Simulation summary

Tm(HCO2)3 in R3m was studied in r2SCAN meta-GGA, where its total-energy difference E(nonpolar reference) − E(polar) equals 1083 meV atom⁻¹. Co2NiCu5 in R-3m was studied in r2SCAN meta-GGA, where its K0 equals 181 GPa. Within HSE06 hybrid DFT, C18H5F5 in P-1 is found to have a theoretical direct gap Eg^dir of 2.88 eV and a theoretical band gap with SOC of 2.88 eV. Within DFT (PBEsol), ordered Mg0.25Zn0.75S0.5Se0.5 in R3m (-0.5% [0001] uniaxial strain) is found to have a lowest zone-center optical phonon frequency (negative if imaginary) of 43.27 cm-1, a mean electronic dielectric constant ε∞ of 6.100, a mean long-wavelength refractive index of 2.470 and an optical birefringence (extraordinary minus ordinary) of -0.023. Ni3Co3S8 in R-3m was studied in r2SCAN meta-GGA, where its Ni-site Vzz equals -2.07 ×10²¹ V/m², its asymmetry parameter of the electric field gradient at Ni equals 0.05, its unsigned quadrupole coupling constant (QCC) of Ni equals 8.13 MHz and its highest pure quadrupole resonance frequency of nickel equals 4.06 MHz. Within r2SCAN meta-GGA, Pt2CuZn in Fm-3m is found to have a lightness (L*) of 81, a CIE 1976 a* coordinate of -2, a color parameter b* of 5 and a C*ab of 5. Within HSE06 hybrid DFT, the C interstitial (C_i) in non-crystalline La40O60 (avg. over sites) (remark: this method missed its lab check; a learned potential made the glass) is found to have a vertical level position in the gap measured from EV, charge change -3 to -4 of 4.44 eV, an EC − Et, vertical transition -3 → -4 of 0.35 eV, a vertical level position in the gap measured from EV, charge change -4 to -3 of 2.84 eV and an EC − Et, vertical transition -4 → -3 of 1.95 eV. Within r2SCAN+rVV10 with HSE06 band edges, a Te interstitial (Te_i) in tetradymite (Bi2STe2) in R-3m (in the growth environment that most promotes this defect) (remark: further charges may be stable) is found to have an energy of formation for net charge +4 with the electron chemical potential at the VBM of 0.25 eV, an energy of formation for net charge +3 with the electron chemical potential at the VBM of 0.97 eV, an energy of formation for net charge +2 with the electron chemical potential at the VBM of 1.29 eV, an energy of formation for net charge +1 with the electron chemical potential at the VBM of 1.67 eV and an energy of formation for net charge -1 with the electron chemical potential at the VBM of 3.20 eV. Ge4Pd7Y3 in C2/m was studied in r2SCAN meta-GGA, where its shortest Pd–Ge distance equals 2.51 angstrom and its shortest Y–Ge distance equals 2.99 angstrom. BaGe2Rh2 in Fddd was studied in r2SCAN meta-GGA, where its formation enthalpy equals -0.77 eV atom⁻¹. Ba2LaO4Sr in P2/m was studied in r2SCAN meta-GGA, where its DOS at the Fermi level equals 0.23 per eV per atom. The 193Ir Mössbauer parameters of Co3Ir12Rh in P4/mmm was studied in r2SCAN meta-GGA, where its mean isomer shift δ with respect to metallic iridium equals 0.37 mm/s. La2OSe2 in Pnma was studied in r2SCAN+rVV10, where its one-dimensional r.m.s. amplitude of vibration of lanthanum atoms at 298 K equals 0.090 angstrom, its one-dimensional r.m.s. amplitude of vibration of oxygen atoms at 298 K equals 0.092 angstrom and its one-dimensional r.m.s. amplitude of vibration of selenium atoms at 298 K equals 0.100 angstrom. Cu3Mn2TaO6 in C2/m was studied in r2SCAN+U+rVV10, where its K0 equals 133 GPa. non-crystalline 88.3ZnO-11.7Ga2O3 (mol%) was studied in r2SCAN+rVV10 (remark: a learned potential made the glass), where its density equals 5.327 g cm⁻³, its modulus of elasticity equals 83.906 GPa, its mean cation coordination number equals 4.126, its mean bond length equals 1.957 angstrom and its ΔE_form equals -1.643 eV atom⁻¹. Al2CuGa in Cmcm was studied in r2SCAN meta-GGA, where its Cu-site Vzz equals -1.67 ×10²¹ V/m², its asymmetry parameter of the electric field gradient at Cu equals 0.74, its unsigned quadrupole coupling constant (QCC) of Cu equals 8.88 MHz, its highest pure quadrupole resonance frequency of copper equals 4.83 MHz, its Ga-site Vzz equals 4.98 ×10²¹ V/m² and its asymmetry parameter of the electric field gradient at Ga equals 0.55. Na4Li5(BO3)3 in C2/c (at 300 K) was studied in r2SCAN meta-GGA, where its lattice contribution to the thermal conductivity equals 1.6 W/(m K), its monoisotopic lattice thermal conductivity equals 1.6 W/(m K), its lattice thermal conductivity at a grain size of 100 nm equals 1.5 W/(m K), its thermal diffusivity of the lattice equals 0.55 mm²/s and its volumetric specific heat at constant volume equals 2.83 MJ/(m³ K). GeLa2Ru in P21/m was studied in r2SCAN meta-GGA, where its volume-normalised absorption cross-section of a small spherical particle in water over 400–700 nm equals 14 μm²/μm³ and its volume-normalised absorption cross-section of a small spherical particle in water over 700–1350 nm equals 5.5 μm²/μm³. zincblende Si0.5Ge0.5 in F-43m (pressure: 6 GPa) was studied in PET-OMAD-S (machine-learned potential), where its K0 equals 103 GPa. Within HSE06 hybrid DFT, Se on the Hg site (SeHg) in defect chalcopyrite Al2HgSe4 is found to have an ε(2+/+) − Ev of 0.28 eV, an Ec − ε(2+/+) of 2.13 eV, an ε(+/0) − Ev of 0.74 eV, an Ec − ε(+/0) of 1.67 eV, an ε(0/2−) − Ev of 1.92 eV and an Ec − ε(0/2−) of 0.49 eV. AgAlY in C2/m was studied in r2SCAN meta-GGA, where its lightness (L*) equals 77, its CIE 1976 a* coordinate equals 0.00, its color parameter b* equals 9 and its C*ab equals 9. alpha-NaFeO2-type HfN2Sr (partner: Mg(0001), face: (0 0 1)) was studied in a learned potential, on a structure that it relaxed and DFT didn't, where its MLIP work of adhesion Wad with Mg(0001) (MLIP-relaxed structure, no DFT relaxation) equals 0.58 J m-2. Within r2SCAN meta-GGA, Cs2Cu5NaSe6 in P-4m2 is found to have a density of 5.30 g cm⁻³, an energy relative to competing phases of 40 meV atom⁻¹, an E_coh of 3.26 eV atom⁻¹ and a DOS at EF of 0.56 per eV per atom. Within r2SCAN+rVV10, Bi2CdS4 in C2/m is found to have a K0 of 42 GPa. Within r2SCAN+rVV10, Bi2O6ZnZr in Cc is found to have a total magnetic moment per atom of 0.00 Bohr magnetons per atom. Within vdW-DF3-opt2, Br2ClI6Sc3 in Cm is found to have a formation enthalpy of -1.57 eV atom⁻¹. Within r2SCAN meta-GGA, AlIn2PdPt2Zr3 in Amm2 is found to have a lightness (L*) of 80, a CIE 1976 a* coordinate of -3, a color parameter b* of 6 and a C*ab of 7. ordered NbNiSi0.25Ge0.75 in I4mm was studied in DFT-LDA, where its DOS within ~0.4 eV of EF equals 0.722 states/eV per atom. Within r2SCAN+rVV10, monolayer GeSe on TaN(110) (remark: the sheet didn't stay whole) is found to have an unrelaxed W_sep of 3.808 J m-2, a vertical separation dz at the interface of 2.408 angstrom, a work function Φ of the contact of 4.434 eV and a vacuum level (VL) shift due to the added sheet of 0.259 eV. Pb on the Se site (PbSe) in B1 lead selenide was studied in r2SCAN+rVV10 with HSE06 band edges (remark: further charges may be stable), where its unpaired electron number in the q = +4 state equals 0.00, its unpaired electron number in the q = 0 state equals 2, its unpaired electron number in the q = -1 state equals 1 and its unpaired electron number in the q = -2 state equals 0.00. When MoO12P4 (phase not stated) is measured, the density is 3.28 g/cm³ (powder, 273 K). Within r2SCAN+U, MoO12P4 in P-1 is found to have a hull distance of 17 meV atom⁻¹ and a density of 3.10 g cm⁻³. Within r2SCAN with spin–orbit coupling, conduction electrons in O9Si3SrZr in P-6c2 is found to have a maximum power factor per unit relaxation time (PF/τ) at 300 K of 8.0 ×10¹⁰ W/(m K² s), a maximum power factor per unit relaxation time (PF/τ) at 600 K of 16 ×10¹⁰ W/(m K² s) and a maximum power factor per unit relaxation time (PF/τ) at 900 K of 20 ×10¹⁰ W/(m K² s).